Simulation summary

MoV4S8 (P63/mmc); HSE; calculated single-spin-channel band gap 0.63 eV
Al3Y6S14 (P3); HSE; calculated single-spin-channel band gap 3.49 eV
MnTl2Br4Cl (P4/mmm); HSE; calculated single-spin-channel band gap 4.00 eV
V3Hg2Cl8 (C2/m); HSE; calculated single-spin-channel band gap 1.79 eV
Ta4LaO12 (Im-3m); HSE; calculated single-spin-channel band gap 3.79 eV
Ni4Ag3YO12 (Im-3); HSE; calculated single-spin-channel band gap 2.94 eV
NiLaO3 (I4/mcm); HSE; calculated single-spin-channel band gap 3.67 eV
Al3MnMg2S8 (R-3m); HSE; calculated single-spin-channel band gap 3.33 eV
InAg2F6 (P42/mnm); HSE; calculated single-spin-channel band gap 4.11 eV
Mn3Ag2S6 (C2/m); HSE; calculated single-spin-channel band gap 2.31 eV
FeCaSrO4 (I4mm); HSE; calculated single-spin-channel band gap 2.20 eV
CdK5F8 (I-4); HSE; calculated single-spin-channel band gap 7.32 eV